{"compound": "CoPdSc2", "space_group": "P4/mmm", "method": "DFT-PBEsol", "unit-cell volume (Z = 1) [Å³]": 64.05}
{"compound": "GeNbRh", "space_group": "Pnma", "method": "DFT-r2SCAN", "cell volume [Å³]": 184.6, "number of formula units Z": 4, "volume per atom [Å³]": 15.38}
{"compound": "In3Ga2As4P", "space_group": "Cm", "method": "DFT-r2SCAN", "conventional cell volume [Å³]": 510.4, "number of formula units Z": 2}
{"compound": "tausonite (O3SrTi)", "method": "DFT-PBE", "unit cell volume [Å³]": 61.00, "number of formula units Z": 1}
{"compound": "Cd4CoCu3", "space_group": "P4/mmm", "method": "DFT-PBEsol", "unit cell volume (Z = 1) [Å³]": 121.6}
{"compound": "C4Mn5Rh8", "space_group": "Amm2", "method": "DFT-PBE", "unit cell volume (Z = 2) [Å³]": 419.2}
{"compound": "AgInSe2", "space_group": "P-42_1m", "method": "PET-OMat-S+D3(BJ) (machine-learned potential)", "unit cell volume [Å³]": 185.4, "number of formula units Z": 2}
{"compound": "ZrTiGe2Si2", "space_group": "C2", "method": "DFT-PBEsol", "unit cell volume [Å³]": 190.0, "number of atoms in the cell": 12}